According to r2SCAN, Li$_{2}$TaNbO$_{6}$ (space group R3) has a thermal expansion at 300 K (a) of 16.1 ppm/K, a thermal expansion at 300 K (b) of 16.1 ppm/K and a thermal expansion at 300 K (c) of 4.3 ppm/K.

At the r2SCAN level, α-zirconium monosilicide (space group Pnma) shows a thermal expansion at 300 K (a) of 7.9 ppm/K, a thermal expansion at 300 K (b) of 8.0 ppm/K and a thermal expansion at 300 K (c) of 6.5 ppm/K. Experiment gives ZrSi (phase not stated) a linear thermal expansion coefficient of 8.3 10⁻⁶/K.

At the r2SCAN level, manganese selenogallate (space group I-4) shows a thermal expansion at 300 K (a) of 10.2 ppm/K, a thermal expansion at 300 K (b) of 10.2 ppm/K and a thermal expansion at 300 K (c) of 4.6 ppm/K.

According to r2SCAN, LaNiSn2 (space group Cmcm) has a thermal expansion at 300 K (a) of 13.4 ppm/K, a thermal expansion at 300 K (b) of 12.1 ppm/K and a thermal expansion at 300 K (c) of 10.3 ppm/K.